Calculated properties

CuHg2AlSe4 (space group I-4), hole-type charge carriers by r2SCAN + SOC (remark: The undoped crystal's own electrons and holes change the coefficient by 10 μV/K or more up to 10¹⁸ per cm³ at 300 K, up to 10¹⁹ at 600 K and up to 10²⁰ at 900 K, and the second set's often at heavier doping and lower temperature too. Those values, of which some even have their sign reversed, hang on the gap, and on giving electrons and holes the same relaxation time. r2SCAN usually makes a gap too narrow. HSE06 gives these bands a gap of 0.82 eV) → highest power factor over relaxation time (with a coefficient of at least 100 microvolt per K, 300 K) 15 ×10¹⁰ W/(m K² s)
ZnGa2TeSe3 (space group P1), hole-type charge carriers by r2SCAN + SOC → highest power factor over relaxation time (with a coefficient of at least 100 microvolt per K, 300 K) 5.5 ×10¹⁰ W/(m K² s), highest power factor over relaxation time (with a coefficient of at least 100 microvolt per K, 600 K) 25 ×10¹⁰ W/(m K² s)
Cu2SnS3 (space group Cc), electrons as charge carriers by r2SCAN + SOC (remark: The undoped crystal's own electrons and holes change the coefficient by 10 μV/K or more up to 10¹⁸ per cm³ at 300 K, up to 10¹⁹ at 600 K and up to 10²⁰ at 900 K, and the second set's often at heavier doping and lower temperature too. Those values hang on the gap, and on giving electrons and holes the same relaxation time. r2SCAN usually makes a gap too narrow. HSE06 gives these bands a gap of 0.57 eV) → highest power factor over relaxation time (300 K) 6.2 ×10¹⁰ W/(m K² s), highest power factor over relaxation time (600 K) 17 ×10¹⁰ W/(m K² s), highest power factor over relaxation time (900 K) 27 ×10¹⁰ W/(m K² s)
Hg2GeSiAs4 (space group I-4), holes by r2SCAN + SOC (remark: The undoped crystal's own electrons and holes change the coefficient by 10 μV/K or more up to 10¹⁹ per cm³ at 300 K, up to 10¹⁹ at 600 K and up to 10²⁰ at 900 K, and the second set's often at heavier doping and lower temperature too. Those values, of which some even have their sign reversed, hang on the gap, and on giving electrons and holes the same relaxation time. r2SCAN usually makes a gap too narrow) → highest power factor over relaxation time (300 K) 7.7 ×10¹⁰ W/(m K² s), highest power factor over relaxation time (600 K) 27 ×10¹⁰ W/(m K² s), highest power factor over relaxation time (900 K) 49 ×10¹⁰ W/(m K² s)
AlSiTe (space group R-3m), electrons as charge carriers by HSE06 + SOC → highest power factor over relaxation time (with a coefficient of at least 100 microvolt per K, 300 K) 18 ×10¹⁰ W/(m K² s)
RbSnIO6 (space group P6322), holes by r2SCAN + SOC (remark: The holes are so heavy that they may hop rather than move in bands, which the calculation assumes) → highest power factor over relaxation time (900 K) 4.0 ×10¹⁰ W/(m K² s)
anatase (TiO2), hole-type charge carriers by r2SCAN + SOC → highest power factor over relaxation time (300 K) 21 ×10¹⁰ W/(m K² s), highest power factor over relaxation time (600 K) 56 ×10¹⁰ W/(m K² s), highest power factor over relaxation time (900 K) 81 ×10¹⁰ W/(m K² s)
ordered Ga0.5Al0.5N (space group Pmc21), hole-type charge carriers by HSE06 + SOC → highest power factor over relaxation time (300 K) 15 ×10¹⁰ W/(m K² s), highest power factor over relaxation time (600 K) 42 ×10¹⁰ W/(m K² s), highest power factor over relaxation time (900 K) 67 ×10¹⁰ W/(m K² s)
wurtzite ZnTe (space group P63mc), electrons by r2SCAN + SOC → highest power factor over relaxation time (with a coefficient of at least 100 microvolt per K, 300 K) 3.0 ×10¹⁰ W/(m K² s), highest power factor over relaxation time (with a coefficient of at least 100 microvolt per K, 600 K) 71 ×10¹⁰ W/(m K² s)
SrSc2S4 (space group Pnma), hole-type charge carriers by HSE06 + SOC → highest power factor over relaxation time (with a coefficient of at least 100 microvolt per K, 300 K) 4.8 ×10¹⁰ W/(m K² s)
Cu2ZnSnSe3S (space group Cm), hole-type charge carriers by r2SCAN + SOC (remark: The undoped crystal's own electrons and holes change the coefficient by 10 μV/K or more up to 10¹⁹ per cm³ at 300 K, up to 10²⁰ at 600 K and up to 10²⁰ at 900 K, and the second set's often at heavier doping and lower temperature too. Those values, of which some even have their sign reversed, hang on the gap, and on giving electrons and holes the same relaxation time. r2SCAN usually makes a gap too narrow. HSE06 gives these bands a gap of 0.68 eV) → highest power factor over relaxation time (with a coefficient of at least 100 microvolt per K, 300 K) 13 ×10¹⁰ W/(m K² s)
Föppl-structure Li2O2, electrons as charge carriers by HSE06 + SOC → highest power factor over relaxation time (300 K) 7.4 ×10¹⁰ W/(m K² s), highest power factor over relaxation time (600 K) 21 ×10¹⁰ W/(m K² s), highest power factor over relaxation time (900 K) 38 ×10¹⁰ W/(m K² s)
cubic AlAs, hole-type charge carriers by r2SCAN + SOC → highest power factor over relaxation time (300 K) 11 ×10¹⁰ W/(m K² s), highest power factor over relaxation time (600 K) 40 ×10¹⁰ W/(m K² s), highest power factor over relaxation time (900 K) 77 ×10¹⁰ W/(m K² s)
AgCuHgSnTe4 (space group I-4), electrons as charge carriers by HSE06 + SOC → highest power factor over relaxation time (300 K) 3.5 ×10¹⁰ W/(m K² s), highest power factor over relaxation time (600 K) 11 ×10¹⁰ W/(m K² s), highest power factor over relaxation time (900 K) 18 ×10¹⁰ W/(m K² s)
ZnSnAsP (space group I212121), hole-type charge carriers by r2SCAN + SOC (remark: The undoped crystal's own electrons and holes change the coefficient by 10 μV/K or more up to 10¹⁸ per cm³ at 900 K, and the second set's often at heavier doping and lower temperature too. Those values hang on the gap, and on giving electrons and holes the same relaxation time. r2SCAN usually makes a gap too narrow. HSE06 gives these bands a gap of 1.13 eV) → highest power factor over relaxation time (with a coefficient of at least 100 microvolt per K, 300 K) 8.8 ×10¹⁰ W/(m K² s), highest power factor over relaxation time (with a coefficient of at least 100 microvolt per K, 600 K) 36 ×10¹⁰ W/(m K² s)
Ag2AlBSe4 (space group I-4), electrons by r2SCAN + SOC → highest power factor over relaxation time (with a coefficient of at least 100 microvolt per K, 900 K) 7.8 ×10¹⁰ W/(m K² s)